| Crystal | Symmetry | Theory | Result |
|---|---|---|---|
| rhodium monoarsenide | Pnma, #62 | DFT-LDA | volume of the conventional unit cell 120.0 Å³; number of formula units Z 4 |
| TlTiWO5F | Ima2 | r²SCANh | volume of the unit cell 540.7 Å³; number of atoms in the cell 36; volume per atom 15.02 Å³ |
| WAsI | Pm, #6 | vdW-DF-C09 | unit cell volume (12 atoms) 273.1 Å³; volume per atom 22.76 Å³ |
| ScMn₃Rh₃P₄ | P-6m2, #187 | r2SCAN meta-GGA | volume of the conventional unit cell (11 atoms) 153.2 Å³; volume per atom 13.93 Å³ |
| LaZn₅P | P4/mmm, #123 | BEEF-vdW | volume of the unit cell (7 atoms) 148.5 Å³ |
| Ti4NH3 | R-3m | r2SCAN meta-GGA | conventional cell volume (hexagonal axes, Z = 3) 221.5 Å³; volume per atom 9.230 Å³ |
| ZrCu₃ | Pmmn, #59 | r2SCAN meta-GGA | volume of the conventional unit cell 113.5 Å³; number of formula units Z 2 |
| Au2In3 | P-3m1 | DFT (PBEsol) | unit cell volume 113.1 Å³; number of atoms in the cell 5 |
| Co₄Si₃Ge | R3, #146 | r2SCAN meta-GGA | conventional cell volume (hexagonal axes) 261.2 Å³; number of atoms in the cell 24 |
| Pb₂Sn₂SeS₃ | Cm, #8 | PET-OMat-S (machine-learned potential) | unit cell volume 428.7 Å³; number of atoms in the cell 16 |
| MgYLa₂O | P4/mmm, #123 | MS-PBEl | volume of the unit cell (5 atoms) 128.1 Å³; volume per atom 25.61 Å³ |
| Ba₃CaSe₄ | Cmmm, #65 | DFT (PBEsol) | cell volume 525.0 Å³; number of atoms in the cell 16 |
| CsHg2Cl3 | P4/mmm | r²SCAN+rVV10 | unit-cell volume (6 atoms) 204.7 Å³; volume per atom 34.11 Å³ |
| TiTaW₆ | Pmmm, #47 | EAM (force field) | unit cell volume 129.8 Å³; number of atoms in the cell 8; volume per atom 16.23 Å³ |
| Ti₄W₅ | P-3m1, #164 | r2SCAN meta-GGA | unit-cell volume (Z = 1) 144.1 Å³ |
| BeCdGe2P4 | I-4 | HSE06 hybrid DFT | unit cell volume (16 atoms) 317.8 Å³ |